DFT results

With RPBE, we obtain for the (001) surface of Th2Cu7Ga3 (space group P2/m) a ΔE$_{ads}$(OH) at the RPBE level of -1.69 eV, an E$_{ads}$(Cl) from RPBE of -2.22 eV and an E$_{ads}$(Cl) − E$_{ads}$(OH) (RPBE) of -0.537 eV.